Computed values

[DFT-r2SCAN] calcium copper silicide (CaCu2Si) (space group Pnma, orthorhombic), (110) face (remark: on (110), with the saddle 0.47 eV below the gas): kinetic barrier to dissociative adsorption of H2O gas with the r2SCAN meta-GGA = 0.00 eV